Computed values

formula; space group; case; method; result
Co-Rh-Ir compound Co2RhIr2; Cmmm; -; r²SCAN; "convex hull distance ΔE_hull 60 meV/atom; atomisation energy per atom 5.78 eV per atom; electronic density of states at the Fermi level N(EF) 1.01 per eV per atom; unrenormalised electronic heat capacity coefficient 11.95 mJ/(mol K²); density ρ 15.55 g/cm3; formation energy per atom including spin-orbit coupling 0.038 eV per atom"
K-Pb compound K5Pb24; I-43m; -; r²SCAN; "convex hull distance ΔE_hull 0.0 meV/atom; atomisation energy per atom 2.64 eV per atom; electronic density of states at the Fermi level N(EF) 0.21 per eV per atom; unrenormalised electronic heat capacity coefficient 14.5 mJ/(mol K²); density ρ 8.89 g/cm3; formation energy per atom including spin-orbit coupling -0.182 eV per atom"
Ta-Ru-Al compound TaRu3Al2; P4/mmm; -; r²SCAN; "convex hull distance ΔE_hull 52 meV/atom; atomisation energy per atom 6.42 eV per atom; electronic density of states at the Fermi level N(EF) 0.32 per eV per atom; unrenormalised electronic heat capacity coefficient 4.50 mJ/(mol K²); density ρ 10.51 g/cm3; formation energy per atom including spin-orbit coupling -0.746 eV per atom"
Rb4InGe3Br12; Im-3m; -; r²SCAN+rVV10; "convex hull distance ΔE_hull 62 meV/atom; atomisation energy per atom 2.99 eV per atom; electronic density of states at the Fermi level N(EF) 0.10 per eV per atom; unrenormalised electronic heat capacity coefficient 4.6 mJ/(mol K²); density ρ 4.10 g/cm3"
Ca2MgRh4Ga3; P-4m2; -; r²SCAN; "convex hull distance ΔE_hull 60 meV/atom; atomisation energy per atom 4.31 eV per atom; electronic density of states at the Fermi level N(EF) 0.30 per eV per atom; unrenormalised electronic heat capacity coefficient 7.1 mJ/(mol K²); density ρ 6.57 g/cm3"
magnesium zirconium oxide MgZrO3; R3c; -; first-order quasi-harmonic phonons in HSE06 (with r²SCAN's k-mesh correction); "average linear thermal expansion coefficient at 300 K (HSE06) 8.0 10⁻⁶/K; mean αL (HSE06, 300–1000 K) 9.6 10⁻⁶/K; average Grüneisen parameter at 300 K (HSE06) 1.40; HSE06-calculated thermal pressure slope αV·KT at 300 K 3.84 MPa/K; HSE06 bulk modulus (Reuss average) at 300 K 158.6 GPa; HSE06 isobaric heat capacity at 300 K 96.0 J/(mol K)"
Ba4NiAgO8; Cmmm; +2% uniaxial strain along [100]; PBEsol+DMFT; electronic specific heat coefficient Cel/T 3.88 mJ/(mol K²)
Ta-Ni-Pd-Pt compound TaNiPdPt; I-4m2; -; r²SCAN; "convex hull distance ΔE_hull 26 meV/atom; atomisation energy per atom 6.15 eV per atom; electronic density of states at the Fermi level N(EF) 0.37 per eV per atom; unrenormalised electronic heat capacity coefficient 3.48 mJ/(mol K²); density ρ 15.67 g/cm3; formation energy per atom including spin-orbit coupling -0.550 eV per atom"